Calculated properties

We ran DFT-HSE06 on MoCl4 (C2/m, No. 12) (remark: doubtful: the cells may be in different spin or electronic states, so their differences needn't come from the stated change) and found that its calculated electronic band gap is 1.00 eV.
When ZnNiP2O7 (P21/c) is calculated with r2SCAN+U, the calculated electronic band gap is 4.32 eV.
When Au2Al (Cmc21) is calculated with HISS, the calculated electronic band gap is 0.00 eV. In the lab, Au2Al (phase not stated) shows a band gap of 0 eV (metallic, no gap).
When In3AlGa2P3Sb3 (P31m) (P31m order with 33% unlike pairs) is calculated with DFT-HSE06, the calculated electronic band gap is 0.63 eV.
We ran r2SCAN0 on ZrAs2O6F2 (P-3m1, No. 164) (under an applied pressure of 2 GPa) and found that its calculated electronic band gap is 6.96 eV.
We ran N12-SX on Pt3Se4S2 (C2/m, No. 12) and found that its calculated electronic band gap is 0.70 eV.
We ran DFT-HSE06 on chalcopyrite InAlAs2 (I-42d) and found that its calculated electronic band gap is 1.64 eV.
We ran DFT-PBEsol on rock-salt NaF (Fm-3m) and found that its calculated electronic band gap is 6.20 eV. In the lab, it shows a band gap of 12.0 eV (298 K, approximate value).
When NaS (Immm, No. 71) is calculated with DFT-r2SCAN, the calculated electronic band gap is 1.32 eV.
When Ca4CrN4 (P-1, No. 2) is calculated with DFT-r2SCAN, the calculated electronic band gap is 0.45 eV.
When C2H6Hg (P21/c, No. 14) (applied [001]–[010] shear of +1.12%) is calculated with HSE06+D3, the calculated electronic band gap is 5.24 eV.
When WN (Pnma, No. 62) is calculated with optB86b-vdW, the calculated electronic band gap is 0.00 eV.